Simulation summary

RaZnAm2S5 [I4/mcm] | r²SCAN | density of states at the Fermi energy including spin-orbit interaction 0.90 per eV per atom
Al2TaNbO8 [P2] | r²SCAN | ρ 6.282 g/cm^3 | nearest-neighbor distance averaged over all atoms 1.893 Å | length of lattice vector a 4.532 Å | length of lattice vector b 5.453 Å | c 4.877 Å | cell angle beta (conventional cell) 91.64 °
Gd2HgPtAl8Ge4 [C2/m] | PBEsol | average of the 8 shortest interatomic distances from the Hg site 2.645 Å
C13H14CdCl2N2 [P2/c] | r2SCAN+rVV10 shifted to the HSE06 gap | n_∞ 1.83 | ion-clamped dielectric constant 3.36 | refractive index at a wavelength of 589 nm 1.88 | birefringence Δn at long wavelengths 0.110 | optical anisotropy Δn (589 nm) 0.122 | Abbe value 22
SrLa2Si6ON10 [P4bm] | first-order quasi-harmonic phonons in HSE06 (with r2SCAN's k-mesh correction) | HSE06 volume at 300 K including vibrational effects 12.61 Å³/atom | absolute ratio of negative- to positive-Grüneisen mode contributions to thermal expansion at 300 K (HSE06) 3 %
YbNiGa4 [Cmcm] | r²SCAN | Drude plasma energy ħΩ_p 4.38 eV | rms Fermi velocity ⟨v_F²⟩^(1/2) 5.83 ×10⁵ m/s | figure of merit ρ_0λ 16.0 ×10⁻¹⁶ Ω m² | lowest Drude plasma frequency 2.97 eV | largest principal value of ω_p 5.52 eV | electrical resistivity times electron mean free path (ρ·λ) for transport along the best axis 10.3 ×10⁻¹⁶ Ω m²
Mn4Co7As6 [Im-3m] | r²SCAN | average volume per atom 13.5 Å³/atom
ordered V2In0.5Ga0.5C [P-6m2] | PET-OMat-S (machine-learned potential) | elastic constant C44 124.3 GPa | Hill-averaged Poisson ratio 0.211 | longitudinal wave velocity of the polycrystalline aggregate 6.646 km s⁻¹ | S-wave velocity of the polycrystalline material 4.024 km s⁻¹ | elastic Debye temperature θ_D 566.9 K
Li2CuScN2 [P-4m2] | PBEsol | average volume per atom 10.2 Å³/atom
Y3InGe2 [Pnma] | r²SCAN | average volume per atom 24.9 Å³/atom
Y2Ga3Si2 [C2/m] | r²SCAN | imaginary part of the interband dielectric function at 3 eV 19 | imaginary part of the interband dielectric function at 5 eV 8.0
SrFeO3 [Pm-3m], start: HSE06 | G₀W₀@HSE06 | spin splitting of the conduction band edge (HSE06+G0W0) 0.72 eV | VBM spin splitting (G0W0, HSE06 starting point) 0.47 eV
C18H18N4O8S2Zn [P-1] | r2SCAN+rVV10 | m_h* (4° from b) 2.2 m_0 | effective mass of holes at 11° to the bc-plane normal 18 m_0
C5H3BrOS [P21/c] | r2SCAN+rVV10 | ΔE_hull 317 meV per atom | cohesion energy 4.87 eV/atom | ρ 2.18 g/cm^3
MgAl3 [Pm-3m] | isotropic Eliashberg theory in r2SCAN | r2SCAN superconducting transition temperature from isotropic Eliashberg theory including any spin-orbit correction 0.4 K
Ti2SnO6 [P-31m], (21-31) surface | r2SCAN+rVV10 | specific surface energy 1.38 J m⁻²